First-principles data

Q: What does r²SCAN give for Ca₂Pd₉Ge₃ (space group C2/c)?
A: The total magnetic moment per formula unit is 0.00 μB.

Task: estimate the TASK result for NpOSe (space group P4/nmm).
Answer: net magnetic moment 3.00 μB per formula unit

Q: What does r²SCAN give for BaPtGaO (space group P4/nmm)?
A: The total magnetic moment per formula unit is 0.00 μB.

Task: estimate the r²SCAN result for La₂₀Co₈C₁₂Te₇ (space group Fm3̄m).
Answer: total spin moment 0.00 μB/formula unit

Task: estimate the r²SCAN+rVV10 result for LaTiSbO6 (space group P312).
Answer: magnetic moment per formula unit 0.00 μB

Q: What does r²SCAN give for Sr₁₉O₁₈(O₂)₂ (space group P4/mmm) (remark: the magnetic order is undecided)?
A: The net magnetic moment is 2.00 μB/formula unit.

Q: What does r²SCAN give for La₂Th₃O (space group C2/m)?
A: The total magnetic moment per formula unit is 0.00 μB.

Q: What does r²SCAN+rVV10 give for Cs7Cu2Cl11 (space group Pmm2)?
A: The total spin moment per formula unit is 0.00 μB.

Q: What does r²SCAN give for AuSnO4 (space group Cmmm)?
A: The total magnetic moment is 0.00 μB per formula unit.

Task: estimate the r²SCAN result for Rb3Sr(PO4)2 (space group C2/m).
Answer: net moment 1.00 μB/formula unit

Task: estimate the HSE06 result for Co₄Ga₃Ge (space group P4/mmm).
Answer: total magnetic moment per formula unit 3.36 μB

Task: estimate the r²SCAN result for Na₂Si₆O₁₃ (space group Aea2).
Answer: total spin moment per formula unit 0.00 μB

Q: What does r²SCAN give for Ba2SrCoSe6 (space group Fm-3m) (remark: another spin order may be lower)?
A: The total magnetic moment per formula unit is 0.69 μB.

Task: estimate the WC result for NiCo₆Al (space group P4/mmm) (remark: another spin order may be lower).
Answer: total spin moment 9.36 μB per formula unit

Q: What does HSE06 give for orthorhombic MgGeN2 (space group Pna21)?
A: The magnetic moment is 0.00 μB/formula unit.

Q: What does r²SCAN give for Sc3TaN4 (space group Pm-3m)?
A: The total spin moment is 0.00 μB/formula unit.

Task: estimate the r²SCAN result for Y₂TiNbGe₂ (space group P4̄m2) (remark: doubtful: two programs disagree under PBEsol; other calculations of this phase find no net moment).
Answer: total magnetic moment per formula unit 0.75 μB

Task: estimate the r²SCAN+D4 result for Ho₂SeI₂ (space group R3̄m) (remark: 4f moments left out).
Answer: total spin moment 0.00 μB per formula unit

Task: estimate the r²SCAN result for MnHfCl₆ (space group R3̄) (remark: other calculations of this phase find no net moment).
Answer: magnetic moment 5.00 μB/formula unit

Q: What does r²SCAN give for stannous monofluorophosphate (space group Cc)?
A: The net moment is 0.00 μB/formula unit.

Q: What does r²SCAN give for LiAl(CN₂)₂ (space group Pbcn)?
A: The total magnetic moment is 0.00 μB/formula unit.

Task: estimate the r²SCAN result for La2PoO2 (space group I4/mmm).
Answer: magnetic moment 0.00 μB/formula unit

Task: estimate the r²SCAN result for Be₃AlC₂ (space group P6₃/mmc).
Answer: magnetic moment 0.00 μB per formula unit

Task: estimate the r²SCAN result for ScHfCuGa (space group F-43m).
Answer: total spin moment 0.87 μB per formula unit